Calculated properties

formula, symmetry, method, result
LaYO3, P3m1, DFT (LDA), volume of the conventional unit cell (Z = 1) 71.12 Å³
YPt2NiB, P4/mmm, HISS, volume of the unit cell 73.96 Å³; number of formula units Z 1
BaSbTe3, P2_12_12_1, DFT-HSE06, unit cell volume (Z = 8) 1469 Å³; volume per atom 36.73 Å³
Hf6PtAl2, P-62m, SevenNet-0 (machine-learned potential), unit cell volume 183.5 Å³; number of atoms in the cell 9; volume per atom 20.39 Å³